First-principles data

compound & symmetry & method & atomic volume [Å^3/atom] \\
\hline
CoNi₃Ge₂Si₂ & Pm & MACE-MPA-0 (machine-learned potential) & 13 \\
Nb₁₂GaSn₃ & Pmmm & r²SCAN & 18 \\